DFT results

Within r2SCAN, RbVMoO6 (rubidium vanadium molybdenum oxide) (Pnma) is found to have a magnetic moment of 0.00 μB/formula unit.
Li6Mn5Fe(BO3)6 (Pm) was studied in r2SCAN+U, where its magnetic moment equals 0.00 μB/formula unit.
Sr20Au7GaO32 (strontium gold gallium oxide) (I-42m) was studied in r2SCANh, where its magnetic moment equals 0.00 μB/formula unit.
ScCo2H (scandium cobalt hydride) (C2/m) was studied in r2SCAN, where its magnetic moment equals 1.8 μB/formula unit.
SnGe2O6 (P312) was studied in HSE06, where its magnetic moment equals 0.00 μB/formula unit.
Within r2SCAN, Co2NiIn3 (P4/mmm) (remark: another spin order may be lower) is found to have a magnetic moment of 1.97 μB/formula unit.
Within BEEF-vdW, yttrium orthoferrite (YFeO3) (P4mm) (remark: not the ground state) is found to have a magnetic moment of 4.75 μB/formula unit.
RbTaB2O6 (Cm) was studied in PBE, where its magnetic moment equals 0.00 μB/formula unit.
Within r2SCAN, HfCrSb4 (hafnium chromium antimonide) (Cm) is found to have a magnetic moment of 0.00 μB/formula unit.
BiScO4 (bismuth scandium oxide) (I4_1md) was studied in HSE06, where its magnetic moment equals 0.00 μB/formula unit.
Within WC, cobalt arsenide (CoAs) (P6_3mc) is found to have a magnetic moment of 0.31 μB/formula unit.
Ba2CaFeO6 (barium calcium iron oxide) (Fm-3m) was studied in r2SCAN+U, where its magnetic moment equals 4.0 μB/formula unit.
Cs2MnI6 (cesium manganese iodide) (Fm-3m) was studied in PBEsol, where its magnetic moment equals 3.08 μB/formula unit.
Fe5Se6 (iron selenide) (Pmm2) was studied in r2SCAN, where its magnetic moment equals 0.00 μB/formula unit.
tin diiodide (SnI2) (P4_2/mmc) was studied in r2SCAN+rVV10, where its magnetic moment equals 0.00 μB/formula unit.
Within r2SCAN+U+rVV10, rubidium copper trichloride (RbCuCl3) (C2/c) is found to have a magnetic moment of 0.00 μB/formula unit.
cubic Laves phase YRh2 was studied in r2SCAN, where its magnetic moment equals 0.00 μB/formula unit.
holmia (Ho2O3) (C2/m) was studied in r2SCAN (remark: 4f moments left out), where its magnetic moment equals 0.00 μB/formula unit.
Within r2SCAN, Sc6ZnTe2 (scandium zinc telluride) (Pnma) (remark: the magnetic order is undecided) is found to have a magnetic moment of 0.25 μB/formula unit.
the Ta-Co compound TaCo (Pm-3m) was studied in MS-PBEl (remark: not the ground state), where its magnetic moment equals 1.82 μB/formula unit.
LiSrPo3 (Cmcm) was studied in r2SCAN+rVV10, where its magnetic moment equals 0.00 μB/formula unit.
Rh2Ga9 (I4/m) was studied in r2SCAN, where its magnetic moment equals 0.00 μB/formula unit.
Within r2SCAN, the Ti-Ga compound Ti3Ga (Pm-3m) is found to have a magnetic moment of 0.00 μB/formula unit.
IrTe (iridium telluride) (P6_3/mmc) was studied in PBE, where its magnetic moment equals 0.00 μB/formula unit.